1. Ba2HfZrO6 [Fm-3m, #225]: MS1 unit cell volume 589.7 Å³, number of formula units Z 4
2. TlPaVO5 [C2/c, #15]: r2SCAN meta-GGA volume of the unit cell 548.2 Å³, number of atoms in the cell 32